Computed values

Formula  Symmetry  Method  Electrons per atom (filled shells, O 2p)  Band centre from the valence band top (filled shells, O 2p) [eV]
SnMnSr2O6  P4/mmm, tetragonal  r2SCAN+U  5.2  -2.20